DFT results

Formula	Space group	Case	Functional	Remark	Result
ZnCuIrSr	R3m	ε_[1-100] = -1%, uniaxial	DFT-HSE06	without LO-TO splitting	highest phonon wavenumber at q = 0 (without LO–TO splitting) 237 1/cm
Mg3Zn3S2Se2Te2	C2	-	DFT-r2SCAN	-	me* 0.19 m_0
Ag0.25Li0.75TaO3	R3c	disordered solid solution	DFT-r2SCAN	-	mixing energy 22.1 meV/atom; ΔH_mix/[x(1 − x)] 0.590 eV per shared site; ρ_calc 7.82 g/cm3; departure of the cell volume from Vegard's law (positive if larger) 1.7 %
Bi2NiO6	P42/mnm	-	r²SCAN+U	not an altermagnet	transport spin polarization for the optimal current direction 0.00 %; maximum altermagnetic spin splitting 0.00 eV; average altermagnetic (AM) splitting of opposite-spin bands 0.000 eV
RhNiO3	R-3	-	r²SCAN+U	-	cell volume per atom 10.1 A^3/atom
In2Au9La	R-3m	-	DFT-r2SCAN	-	magnitude of the In quadrupole coupling constant 33.0 MHz; highest In NQR frequency 5.49 MHz
Ni(001) on top of TaN(10−10) (tungsten carbide type)	-	-	r²SCAN+rVV10	-	interface separation energy 3.05 J m⁻²; min(W_sep, 2γ_metal) 3.05 J m⁻²; Young contact angle θY 87 deg; interfacial distance 1.82 Å
lanthanum tantalate	C2/c	-	DFT-HSE06	-	avg. distance from La to its 8 NNs 2.508 Å
PtBaSi	P213	valence-band holes	HSE06 with spin–orbit coupling	-	Seebeck coefficient S at T = 900 K and doping concentration 1e+18 cm⁻³ 16 uV/K; Seebeck coefficient S at T = 900 K and doping concentration 1e+19 cm⁻³ 16 uV/K; Seebeck coefficient S at T = 900 K and doping concentration 1e+20 cm⁻³ 17 uV/K; Seebeck coefficient S at T = 900 K and doping concentration 1e+21 cm⁻³ 19 uV/K
In3ScS6	R3	-	DFT-PBEsol	-	hydrogenic acceptor ionization energy EA 34.87 meV; effective Bohr radius of a hydrogenic acceptor 9.6 Å; ε_static (point-charge screening) 21.3
Al9Mn2Sr	P6/mmm	-	DFT-r2SCAN	-	NN Mn–Al separation 2.34 Å; NN Sr–Al separation 3.57 Å
La2SbO2	I4/mmm	-	DFT-r2SCAN	-	cell volume per atom 23.1 A^3/atom
Zr3AuGa	Pmc21	-	DFT-r2SCAN	-	net magnetization 0.00 Bohr magnetons per atom
PaBiNaS4	Imma	-	r²SCAN+rVV10	-	theoretical minimum direct band gap 0.79 eV; theoretical band-gap energy (incl. SOC) 0.23 eV
Sc4HfAl3	P4/mmm	-	DFT-r2SCAN	-	E_f -0.35 eV/atom
Cs2LiMoF6	Fm-3m	-	DFT-HSE06	-	theoretical band gap 4.51 eV
Ir5MoZr6	Cmmm	-	DFT-r2SCAN	-	E_f -0.80 eV/atom
TaSi2/GaSb(110)	-	-	DFT-r2SCAN	-	interfacial energy 1.61 J m⁻²
Ga3Y4Mg	P4/mmm	-	DFT-r2SCAN	-	E_f -0.54 eV/atom
Eu0.75Bi0.25VO4	I41/amd	disordered solid solution	DFT-r2SCAN	-	mixing energy 0.4 meV/atom; ΔH_mix/[x(1 − x)] 0.013 eV per shared site; total spin moment per atom 0.75 Bohr magnetons per atom; ρ_calc 5.55 g/cm3; departure of the cell volume from Vegard's law (positive if larger) 0.0 %
CuAgYCa	F-43m	neutral antisite Ca on the Y sublattice (CaY), 32-atom host supercell	DFT-r2SCAN	-	mean outward relaxation of the nearest neighbours around the defect 0.097 Å; largest displacement of a host atom 0.124 Å
CaSiTeO6	P-6c2	-	DFT-PBEsol	doubtful	directionally averaged hole effective mass (harmonic mean) 2.735 m_0
In4Pt4Dy	P63/mmc	-	DFT-r2SCAN	-	plasma frequency ωp 5.1 eV; Fermi velocity vF (rms) 0.74 ×10⁶ m/s; N(EF) for both spins 0.37 per eV per atom; dimensionless electron–phonon coupling (EPC) strength λ 0.32; transport EPC parameter 0.33; phonon energy at 50% of the integrated transport EPC strength λtr 10 meV
AuPd2Pt	P4/mmm	-	DFT (LDA)	-	DOS within ~0.2 eV of EF 1.437 states/eV per atom; mean Fermi velocity ⟨vF⟩ 2.869 10⁵ m/s; modulus of rigidity (Hill average) 58.40 GPa; VRH Young's modulus 161.9 GPa; stiffness matrix element C11 340.9 GPa; stiffness matrix element C12 163.1 GPa